Calculated properties

Calculations on carborundum (P3m1) (-1% axial strain in the [1-100] direction) with mBJ yield a computed VBM–CBM gap of 2.6 eV. In the lab, unstrained SiC (phase not stated) shows a band gap of 2.3 eV (298 K, one of two polymorphs).

With HSE06, we obtain for HfTi2VN4 (P3m1) a computed VBM–CBM gap of 0.0 eV.

With HSE06, we obtain for CoH2Br2 (C2/m) a computed VBM–CBM gap of 3.5 eV.

With HSE12s, we obtain for CdHg2S2Se (R3m) ((0001)-plane biaxial strain: -2.25%, cell clamped out of plane) a computed VBM–CBM gap of 0.8 eV.

With HSE06, we obtain for ZrPdAg (I4mm) a computed VBM–CBM gap of 0.0 eV.

Calculations on InNbO3 (R3m) with HSE12 yield a computed VBM–CBM gap of 1.8 eV.

Calculations on La3PdPt2Sn3 (P-62m) with r2SCAN yield a computed VBM–CBM gap of 0.0 eV.

Calculations on W2CSe2 (R-3m) with SCAN+rVV10 yield a computed VBM–CBM gap of 0.0 eV.

With r2SCAN+rVV10, we obtain for LiMgScTe3 (P-31m) a computed VBM–CBM gap of 1.0 eV.

Calculations on tetragonal CHN (I4mm) (under 3 GPa pressure) with rev-vdW-DF2 yield a computed VBM–CBM gap of 5.8 eV.

With r2SCAN, we obtain for YZrAl (I4/mmm) a computed VBM–CBM gap of 0.0 eV.

With HSE06, we obtain for AgZn2 (P-3m1) a computed VBM–CBM gap of 0.0 eV.